Calculated properties

When Pt₈CuCo (space group Cmmm) is calculated with PBEsol+DMFT, the Sommerfeld constant is 201.9 mJ/(mol K²). We ran r2SCAN on LaBN₂ (space group P1̄) and found that its phonon contribution to the entropy (T = 50 K) is 5.2 J/(mol K), its phonon contribution to the entropy (T = 100 K) is 18.8 J/(mol K), its phonon contribution to the entropy (T = 200 K) is 45.2 J/(mol K), its phonon contribution to the entropy (T = 298 K) is 67.6 J/(mol K), its phonon contribution to the entropy (T = 600 K) is 120.0 J/(mol K) and its phonon contribution to the entropy (T = 1000 K) is 165.6 J/(mol K). When GaZn₂AgTe₄ (space group I4̄2m) is calculated with r²SCAN+rVV10, the phonon contribution to the entropy (T = 50 K) is 61.6 J/(mol K), the phonon contribution to the entropy (T = 100 K) is 145.6 J/(mol K), the phonon contribution to the entropy (T = 200 K) is 264.0 J/(mol K), the phonon contribution to the entropy (T = 298 K) is 339.2 J/(mol K), the phonon contribution to the entropy (T = 600 K) is 476.0 J/(mol K) and the phonon contribution to the entropy (T = 1000 K) is 577.6 J/(mol K). We ran r2SCAN on In₃AgPd₄Sr₂ (space group P4̄m2) and found that its E above hull is 59 meV atom⁻¹, its cohesive energy (E_coh) is 3.60 eV/atom, its total DOS at the Fermi energy is 0.46 per eV per atom, its bare electronic specific heat coefficient γ is 10.9 mJ/(mol K²) and its volumetric mass density is 7.59 g/cc.